Computed values

spin-polarised G0W0@HSE06 (with r2SCAN+U's spin-orbit coupling added) gives NaCuMnGeO4 [Pc] an onset of unoccupied d states measured from EC (G0W0+SOC, HSE06 starting point) of 3.60 eV.